First-principles data

HfMo₃S₈ in P6̄m2 | GFN1-xTB (tight binding) (remark: doubtful: it relaxed to a cell whose proportions differ from the given one's by over 8%) | cell volume 224.7 Å³ | number of formula units Z 1 | volume per atom 18.73 Å³